Simulation summary

We ran r²SCAN+rVV10 on Mn2SeS in P-6m2 and found that its volume of the conventional unit cell (4 atoms) is 72.32 Å³.

We ran vdW-DF-cx on hexagonal BaCuSb in P63/mmc and found that its volume of the conventional unit cell (Z = 2) is 169.1 Å³.

We ran r2SCAN on NbMnFeAl in F-43m and found that its volume of the conventional unit cell (Z = 4) is 232.0 Å³.

When trigonal InGa3P4 in P3m1 is calculated with PBEsol, the volume of the conventional unit cell is 171.0 Å³ and the number of formula units Z is 1.

When monoclinic Li2Pb2S3 in C2/m is calculated with HSE06+D3, the volume of the conventional unit cell is 292.3 Å³ and the number of atoms in the cell is 14.

We ran MACE-MPA-0+D3(BJ) (machine-learned potential) on In3Al2PSb4 in C2 and found that its volume of the conventional unit cell is 598.6 Å³ and its number of formula units Z is 2.

When monoclinic Sc6Si10O29 in C2 is calculated with r2SCAN, the volume of the conventional unit cell is 1033 Å³ and the number of atoms in the cell is 90.

When monoclinic In2Ga2AlP4Sb in Pm is calculated with PBEsol, the volume of the conventional unit cell is 475.8 Å³, the number of atoms in the cell is 20 and the volume per atom is 23.79 Å³.